First-principles data

r2SCAN+U predicts that Ba4CaMn2MoO12 (R3m) (remark: without LO-TO splitting) has a highest zone-center phonon of 856 cm-1.

HSE gives BaGe$_{2}$O$_{5}$ (Cmce) a calculated least direct gap of 3.97 eV, a calculated band gap with spin-orbit coupling of 3.97 eV, a density of 6.12 g/cm³ and an energy above competing phases of 59 meV/atom.

the study of a defect (r2SCAN+rVV10, against HSE06's band edges) predicts that Al at an interstitial site (Al$_\text{i}$) in Ga$_{3}$CuAs$_{2}$Te$_{2}$ (P-4m2) has a defect's formation energy in mid-gap, under the growth that favours it of 3.02 eV and an interstitial's formation energy in mid-gap, from its element of 2.29 eV.

r2SCAN+rVV10 with HSE06 band edges gives a Ba$_{2}$ZnSb$_{2}$(110)/Y$_{6}$WO$_{12}$(11-20) heterostructure a valence offset (film less substrate) of 3.69 eV and a conduction offset (film less substrate) of -0.107 eV.

r2SCAN+U shifted to the HSE06 gap predicts that the rubidium uranium tantalum oxide Rb$_{2}$UTaO$_{6}$ (Fm-3m) has a refractive index at long wavelengths of 2.08, an electronic permittivity of 4.31, a refractive index at 589 nm of 2.13, a Abbe number of 26, an onset of direct absorption at 1 per μm of 4.73 eV and a calculated onset above band gap of 0.92 eV.

GGA-PBEsol predicts that ZnMgCdSSe$_{2}$ (Cc) (+1.5% uniaxial strain along [010]) (remark: without LO-TO splitting) has a highest zone-center phonon of 332 cm-1.

r²SCAN gives intermetallic TiTaNb$_{2}$ (P4/mmm) a bulk modulus of 147 GPa.

PET-MAD-S 1.6 (machine-learned potential) gives intermetallic Mg$_{4}$CuGa (I422) (+1.5% biaxial strain in the (100) plane) (remark: without LO-TO splitting) a highest zone-center phonon of 268 cm-1.

r2SCAN with spin–orbit coupling gives free carriers (electrons) in BiSeI (Pnma) (remark: The undoped crystal's own electrons and holes change the coefficient by 10 μV/K or more up to 10¹⁸ per cm³ at 900 K, and the second set's often at heavier doping and lower temperature too. Those values hang on the gap, and on giving electrons and holes the same relaxation time. r2SCAN usually makes a gap too narrow. HSE06 gives these bands a gap of 1.39 eV) a Seebeck coefficient at 300 K (doping 1e+18 per cm³) of -581 μV/K, a Seebeck coefficient at 300 K (doping 1e+19 per cm³) of -382 μV/K, a Seebeck coefficient at 300 K (doping 1e+20 per cm³) of -184 μV/K and a Seebeck coefficient at 300 K (doping 1e+21 per cm³) of -21 μV/K.

HSE gives the barium zirconium sulfide Ba$_{2}$ZrS$_{4}$ (Pnma) a calculated least direct gap of 3.23 eV and a calculated band gap with spin-orbit coupling of 3.23 eV.

HSE gives the copper chromium oxide CuCr$_{4}$O$_{12}$ (C2) a calculated band gap of 1.47 eV.

r²SCAN predicts that CsBrF$_{2}$ (P6$_{3}$/mmc) has a formation energy of -1.95 eV/atom.

r²SCAN predicts that intermetallic Sr$_{6}$AgIn$_{5}$ (Cmmm) has a nearest neighbours (Sr–Ag) of 3.43 Å and a nearest neighbours (Sr–In) of 3.44 Å.

r²SCAN predicts that intermetallic Hf$_{2}$FeAg (P4/mmm) has a colour CIELAB (L*) of 74, a colour CIELAB (a*) of 2, a colour CIELAB (b*) of -1 and a colour CIELAB (C*) of 2.

r²SCAN gives the (100) face of lead selenide PbSe$_{2}$ (I4/mcm) (6.4 Å film) a surface electron affinity of 4.91 eV.

r²SCAN gives intermetallic Nb$_{12}$PtIn$_{3}$ (Pmmm) a formation energy of -0.16 eV/atom.

r2SCAN with HSE06 band edges gives a Ba-site vacancy (V$_\text{Ba}$) in Ba$_{3}$NF$_{3}$ (P2$_{1}$/m) (site 2e at 0.22 0.25 0.92) (remark: further charges may be stable) a unpaired electrons (charge -1) of 1 and a unpaired electrons (charge -2) of 0.00.

PET-OMat-S (machine-learned potential) predicts that intermetallic AgCu$_{3}$Al$_{2}$ (P3m1) has a shear modulus (Hill average) of 18.87 GPa, a Young's modulus (Hill average) of 53.54 GPa, an elastic constant C11 of 154.7 GPa, an elastic constant C12 of 97.08 GPa, an elastic constant C13 of 72.54 GPa and an elastic constant C33 of 201.0 GPa.

r2SCAN+rVV10 predicts that C7H12AgNO3S (C2) has a hole mass (along b) of 1.1 m_e and a hole mass (along a) of 36 m_e.

DFT-LDA gives the potassium nickel hydride K$_{2}$NiH$_{4}$ (I4/mmm) (+1.5% shear strain between [001] and [100]) a calculated band gap of 1.33 eV.

r²SCAN predicts that inverse spinel FeNi$_{2}$S$_{4}$ (Imma) has a mean Bader charge (Ni) of 0.63 e, a mean Bader charge (Fe) of 0.97 e and a mean Bader charge (S) of -0.56 e.

HSE gives a Cr substitutional on Nb (Cr$_\text{Nb}$) in R-Nb$_{2}$O$_{5}$ (C2/m) an emission width at 300 K (hole capture at charge -1) of 0.72 eV.

GGA-PBEsol gives the yttrium gallium aluminum nitride YGaAl$_{2}$N$_{4}$ (Cm) a static dielectric constant of 11.2.

r²SCAN predicts that intermetallic VPd$_{8}$In$_{2}$ (C2/m) has an electrons per atom (filled shells, V 3d) of 3.6, a band centre from the Fermi level (filled shells, V 3d) of -1.83 eV, an electrons per atom (filled shells, Pd 4d) of 9.3, a band centre from the Fermi level (filled shells, Pd 4d) of -2.82 eV, an electrons per atom (filled shells, In 5s) of 1.1 and a band centre from the Fermi level (filled shells, In 5s) of -6.40 eV.

r2SCAN+rVV10 gives BeNa$_{2}$GeCl$_{6}$ (R3) an electron mass (in the ab plane) of 2.1 m_e and an electron mass (along c) of 1.2 m_e.

r2SCAN+rVV10 gives the cesium cobalt selenide CsCo$_{2}$Se$_{3}$ (Cmcm) a quadrupole coupling size (Co) of 33.1 MHz and a highest NQR line (Co) of 6.57 MHz.

r2SCAN with spin–orbit coupling gives intermetallic MnPdPt$_{2}$ (P4/mmm) a spin magnetisation of 0.93 T.

r2SCAN+rVV10 gives NaB$_{3}$H$_{8}$ (Pmmn) a layer electron affinity of 1.10 eV, a layer thickness between outermost nuclei of 2.81 Å, a layer spacing in the crystal of 3.76 Å and a shortest contact between layers of 2.35 Å.

r²SCAN gives the radium silver selenide RaAg$_{6}$Se$_{4}$ (I4/mmm) an interband ε2 (0.5 eV) of 3.9, an interband ε2 (0.75 eV) of 3.8, an interband ε2 (1 eV) of 3.5, an interband ε2 (1.25 eV) of 4.7, an interband ε2 (1.5 eV) of 3.7 and an interband ε2 (2 eV) of 6.0.

r²SCAN predicts that TaCr3Pt12 (P4/mmm) has a bulk modulus of 246 GPa.

r2SCAN+rVV10 predicts that Mo(100) on top of hexagonal GaN(10-10) has a shortest distance across of 2.08 Å and an interface dipole of -0.61 eV.

r²SCAN predicts that the calcium iron aluminum boride CaFe$_{2}$Al$_{2}$B (P4/mmm) has a plasma frequency of 2.83 eV, a rms Fermi velocity of 3.23 ×10⁵ m/s, a resistivity times mean free path of 20.9 ×10⁻¹⁶ Ω m², a lowest plasma frequency of 2.19 eV, a highest plasma frequency of 3.10 eV and a resistivity times mean free path along best axis of 18.3 ×10⁻¹⁶ Ω m².